Calculated properties

According to r²SCAN+rVV10, Na3Sc3TeSe8 (R-3m) has a magnitude of e²qQ/h at the Sc site of 0.872 MHz, a highest zero-field quadrupole resonance frequency of the Sc nuclei of 0.182 MHz, an electric field gradient Vzz at Te of -4.99 ×10²¹ V/m² and an EFG asymmetry (Te) of 0.00.